DFT results

Within r2SCAN with the coupling to phonons, Ag₅Au₄Sn (P1̄) is found to have an electronic heat capacity coefficient γel (r2SCAN functional) of 8.64 mJ/(mol K²).

Within r2SCAN with the coupling to phonons, PdGa (P213) is found to have an electronic heat capacity coefficient γel (r2SCAN functional) of 1.53 mJ/(mol K²).

Within r2SCAN with the coupling to phonons, Ra₈Hg₄Sn₃Bi (Pm3̄m) is found to have an electronic heat capacity coefficient γel (r2SCAN functional) of 21.21 mJ/(mol K²).